DFT results

ZnTe in R3m; Stillinger-Weber (force field); volume of the conventional unit cell (hexagonal axes, 24 atoms) 681.4 Å³
La6Cu2Al in Immm; r2SCAN; volume of the conventional unit cell (36 atoms) 1086 Å³
Pd3MnHf4 in P4/mmm; HISS; volume of the unit cell 141.0 Å³; number of atoms in the cell 8
CaLi2Ge in P63/mmc; r2SCAN; cell volume 165.0 Å³; number of atoms in the cell 8
K2SbO3F in I4mm; r2SCAN; unit cell volume (Z = 2) 210.0 Å³
1T-VS2 in P-3m1; LDA; cell volume V 46.25 Å³; number of formula units Z 1
GaMgLiF6 in P42nm; r2SCAN; unit cell volume (Z = 2) 188.8 Å³; volume per atom 10.49 Å³
Ba2CuTeO6 in C2/m; PBE (remark: it relaxed far from the starting structure); conventional cell volume (40 atoms) 606.4 Å³; volume per atom 15.16 Å³